crystal & space group & case & theory & remark & result \\
\hline
PmSrKBr$_6$ & P-31c & - & r2SCAN+rVV10 & 4f levels left out & ΔE$_{hull}$ 57 meV/atom; D$_{calc}$ 3.67 g/cm3 \\
Al$_2$Cs$_3$P$_3$ & P2$_1$/m & - & r2SCAN+rVV10 & - & effective electron mass along c* 0.41 m0; electron effective mass along b 0.51 m0; electron effective mass along [100] 0.66 m0 \\
Au$_2$Rb$_4$ICl & P2/m & - & r2SCAN+rVV10 & - & CBM effective mass 0.56 m0 \\
double perovskite SmBa$_2$SbO$_6$ & - & (100) face & r2SCAN meta-GGA & - & surface energy σ 1.12 J m⁻² \\
Sc8RhSn2 & Immm & - & r2SCAN meta-GGA & - & atomic volume 22.3 A^3/atom \\
HfY$_3$SrN$_5$ & P2/m & - & r2SCAN meta-GGA & - & atomic volume 14.5 A^3/atom \\
RhGaMgO$_4$ & P4$_1$22 & - & r2SCAN meta-GGA & - & ΔE$_{hull}$ 9 meV/atom; cohesive energy 5.00 eV atom⁻¹; D$_{calc}$ 5.76 g/cm3 \\
CuRb$_2$Br$_3$ & Pnma & - & r2SCAN+rVV10 & - & principal component of the electric field gradient at the copper site -1.94 ×10²¹ V/m²; Cu-site field-gradient asymmetry parameter 0.77; Cu quadrupolar coupling magnitude 10.3 MHz; highest Cu NQR frequency 5.65 MHz \\
Fe2CoSn & Cmcm & double counting: fixed, bands: pbesol, kelvin: 600 & PBEsol+DMFT at 600 K with a fixed double counting & - & minimum of the magnetic-ion character at the VBM and at the CBM (DMFT, 0 if gapless or if the gap is set by a wide band) 0.00 %; mean persistent Fe moment (DMFT) 2.07 μ_B \\
W(S$_{0.9395}$Te$_{0.0605}$)$_2$ & R3m & disordered solid solution & HSE06 hybrid DFT & - & E$_c$(k ≈ (0.33, 0.33, 0)) − E$_{VBM}$ 1.63 eV; E$_c$(k ≈ (0.33, 0.33, 0.5)) − E$_{VBM}$ 1.66 eV \\
BaBe2Si2O7 & Pmn21 & Ba vacancy, in the growth that favours it most & r2SCAN with HSE06 band edges & - & energy of formation for net charge +1 with the electron chemical potential at the VBM 5.01 eV; energy of formation for net charge -1 with the electron chemical potential at the VBM 5.69 eV; energy of formation for net charge -2 with the electron chemical potential at the VBM 7.99 eV \\
GaSe & C2/m & F-for-Se substitution, Wyckoff position 4i (0.34, 0, 0.94) & r2SCAN+rVV10 with HSE06 band edges & further charges may be stable & (+1/-1) CTL above the VBM 1.18 eV; (+1/-1) CTL below the CBM 0.98 eV \\
Fe$_2$CaPN & Cmcm & - & r2SCAN meta-GGA & may be too low, without LO-TO splitting & high-frequency edge of the phonon DOS 773 cm⁻¹ \\
YHBrI & P6$_3$mc & 2D form, 2-layer-thick film & HSE06+D3 & - & cleavage energy 0.17 J m⁻² \\
P63/mmc C(0001) on P213 RuSi(110) & - & - & r2SCAN+rVV10 & this method failed a lab check: work of separation & separation work 0.38 J m⁻² \\
TaBaO$_3$ & P6$_3$/mmc & - & r2SCAN meta-GGA & - & magnetization M 0.00 Bohr magnetons per atom \\